Calculated properties

monoclinic Ta₃Mo₅ intermetallic (space group C2, monoclinic) | r²SCAN-L (remark: doubtful: it includes the strain energy of another functional's geometry) | formation energy: -0.15 eV/atom
Ag4Zn4Al3GaTe12 (space group P1) | r²SCAN+D4+SOC (remark: doubtful: it includes the strain energy of another functional's geometry) | formation energy: -0.41 eV/atom
tetragonal HfTiPd₂Cu₂Al₂ (space group P4̄m2, tetragonal) | DFT-PBEsol | formation energy: -0.58 eV/atom
Ga5N2As2Sb (space group R3m) | WC (remark: doubtful: it includes the strain energy of another functional's geometry) | formation energy: -0.07 eV/atom
rhombohedral yttrium cobalt chromium oxide Y₂CoCrO₆ (space group R3̄, rhombohedral) | vdW-DF-cx (remark: doubtful: it includes the strain energy of another functional's geometry) | formation energy: -2.72 eV/atom
trigonal Ta₃Fe₇NiPt intermetallic (space group P3m1, trigonal) | DFT-r2SCAN | formation energy: -0.14 eV/atom
VOF2 (space group Cc) | r²SCAN+U | formation energy: -2.85 eV/atom
tetragonal Zr₈Mo intermetallic (space group I4/mmm, tetragonal) | DFT-HSE06 | formation energy: 0.14 eV/atom
orthorhombic ZrAsS (space group Immm, orthorhombic) | PET-MAD-S 1.6 (machine-learned potential) | formation energy: -1.43 eV/atom
rhombohedral Ca₂CuSnGeAs (space group R3m, rhombohedral) | DFT-r2SCAN | formation energy: -0.75 eV/atom
monoclinic ScIrGa₂ intermetallic (space group P2₁/m, monoclinic) | DFT-r2SCAN | formation energy: -0.79 eV/atom
Mn2Sn3Pb (space group Fmm2) | MACE-MPA-0 (machine-learned potential) | formation energy: 0.06 eV/atom
orthorhombic lanthanum indium oxide LaIn₂O₄ (space group Cmcm, orthorhombic) | DFT-PBEsol | formation energy: -2.02 eV/atom
tetragonal lanthanum yttrium scandium antimonide LaY₃Sc₄Sb₄ (space group I4mm, tetragonal) | DFT (LDA) (remark: doubtful: it includes the strain energy of another functional's geometry) | formation energy: -0.94 eV/atom
rhombohedral CdGa₄P₄Te (space group R3m, rhombohedral) | DFT (LDA) (remark: doubtful: it includes the strain energy of another functional's geometry) | formation energy: -0.30 eV/atom
orthorhombic AlB₂PAs₂ (space group Imm2, orthorhombic) | DFT-PBEsol | formation energy: -0.13 eV/atom